First-principles data

Compound, Space group, Case, Functional, Remark, Result, observed
copper zinc silicon selenide, I-4, -, DFT (r2SCAN), signs depend on the cell's orientation, piezoelectric coefficient d14 -1.4 pC/N; piezoelectric coefficient d15 0.0 pC/N; piezoelectric coefficient d31 -0.7 pC/N; piezoelectric coefficient d36 -0.2 pC/N, -
ThO2, Pnma, -, DFT (r2SCAN), -, hole effective mass along [001] 1.3 m_e; hole eff. mass (b direction) 1.7 m_e; mh* along a 3.3 m_e, -
Y3Au4Al2, C2/m, -, DFT (r2SCAN), -, minimum gold–aluminum bond distance d_min 2.56 angstrom; minimum yttrium–gold bond distance d_min 2.99 angstrom, -
K3Sc3ZrS8, R-3m, -, DFT (r2SCAN), -, energy spacing of the two uppermost valence bands 0.00 eV, -
1T-zirconium disulfide, P-3m1, -, r2SCAN+rVV10, -, a-axis CTE at 300 K 9.9 ppm/°C; axial thermal expansivity (1/b)(db/dT) at 300 K 9.9 ppm/°C; linear thermal expansion coefficient along the c axis at 300 K 20.0 ppm/°C, linear thermal expansion coefficient = 11.7 10⁻⁶/K (300 to 1273 K)
Ca4Ta2O9, P21/c, "Ti on Ta's site, site 4e at 0.33 0.51 0.16", hybrid DFT (HSE06), -, (+2/+1) level relative to the valence band maximum 0.86 eV; (+2/+1) level's depth below the conduction band minimum 4.72 eV; (+1/−1) level relative to the valence band maximum 1.43 eV; (+1/−1) level's depth below the conduction band minimum 4.15 eV; (−1/−2) level relative to the valence band maximum 5.20 eV; (−1/−2) level's depth below the conduction band minimum 0.38 eV, -
orthorhombic perovskite yttrium indium oxide, -, +1.6% biaxial strain in the (010) plane, DFT (r2SCAN), -, longest In bond length in the first coordination shell 2.186 angstrom; relative change in the (010) interplanar spacing -2.127 %, -
NaAgCdSe2, P3m1, -, r2SCAN+rVV10, -, energy spacing of the two uppermost valence bands 0.00 eV, -
"cubic strontium fluoride (111)/orthorhombic CsS (101) heterojunction, lattice match 4", -, -, r2SCAN+rVV10 with HSE06 band edges, -, valence band offset of the film with respect to the substrate -3.91 eV; conduction band offset of the film with respect to the substrate 2.45 eV, -
C2H6Zn, P21/c, at 2 GPa, G0W0+BSE, -, Eb^exc of the direct-exciton ground state 1.074 eV; lowest bright exciton energy 5.884 eV; n(589 nm) with excitonic effects 1.870, -
Rb2IrCl2F4, C2/m, -, DFT (r2SCAN), -, splitting between the top valence band and the next same-spin band 0.02 eV, -
Hf4BO3, Pm-3m, -, DFT (PBEsol), -, formation energy per atom -2.0 eV atom⁻¹, -
Mo9NiSi6, C2, "neutral silicon-on-molybdenum antisite defect (SiMo) (15-fold site), 32-atom cell", SOGGA11, -, density of states N(E) averaged over approximately EF ± 0.4 eV 0.628 states/eV per atom, -
SrMg2Sn2O7, I4/mmm, -, DFT (r2SCAN), -, ab-plane effective electron mass 0.30 m_e; electron effective mass along the c axis 0.42 m_e, -
ZnHgTe2, P-4m2, -, DFT (PBEsol), doubtful: two programs disagree under PBEsol, phonon thermal conductivity κph in the plane normal to c at 300 K 2.575 W/(m K), -
Pb2YPaS6, R3, -, hybrid DFT (HSE06), -, calculated band gap Eg 2.6 eV, -
MgIrF6, P312, -, hybrid DFT (HSE06), -, calculated band gap Eg 2.2 eV, -
corundum (alumina), -, hydrogen–vacancy complex (H_i–V_O), hybrid DFT (HSE06), -, "binding energy (V_O[+2] + H_i[+1] -> (V_O–H_i)[+3], positive = bound) -0.06 eV; binding energy (V_O[0] + H_i[−1] -> (V_O–H_i)[−1], positive = bound) 0.47 eV; binding energy (V_O[−2] + H_i[−1] -> (V_O–H_i)[−3], positive = bound) 0.63 eV", -
Fr2KAgF6, Fm-3m, -, DFT (r2SCAN), -, V/N 20 Å³/atom, -
MoO2Br2, Cc, -, r2SCAN + spin-orbit coupling, "The undoped crystal's own electrons and holes change the coefficient by 10 μV/K or more up to 10¹⁸ per cm³ at 900 K, and the second set's often at heavier doping and lower temperature too. Those values hang on the gap, and on giving electrons and holes the same relaxation time. r2SCAN usually makes a gap too narrow. HSE06 gives these bands a gap of 1.98 eV", "intrinsic Seebeck coefficient along the direction of highest electrical conductivity at 900 K -141 uV/K; undoped Seebeck coefficient along the second-best conducting direction at 900 K -360 uV/K; S (undoped, third-best conducting axis, 900 K) 839 uV/K", -
C14H6Ag2N2O10U, P-1, -, r2SCAN+rVV10, -, V/N 11 Å³/atom, -
YAgZn2, Fm-3m, -, DFT (r2SCAN), -, density of states at the Fermi level 0.35 per eV per atom, -
(1 0 0)-oriented ZrRu2Si2 surface, I4/mmm, 4.1 Å film, hybrid DFT (HSE06), -, density of states N(E) averaged over approximately EF ± 0.2 eV 0.680 states/eV per atom, -
BC8 silicon, -, at 300 K, DFT (r2SCAN), -, median speed of heat-carrying phonons 3.8 km/s, -